r2SCAN gives GaNi9Ca2 (Cmmm) an E_f of -0.17 eV atom⁻¹.
HSE06+D3 predicts that C15 LuRh2 (Fd-3m) has an E_f of -0.87 eV atom⁻¹.
AM05 predicts that Pd2ZrSb (P63/mmc) has an E_f of -0.73 eV atom⁻¹.
LDA predicts that Al2TeSBr2 (P-1) (remark: doubtful: it includes the strain energy of another functional's geometry) has an E_f of -1.04 eV atom⁻¹.